DFT-r2SCAN gives CaGa2Ge2 (space group P-3m1) a D(E_F) of 0.14 per eV per atom.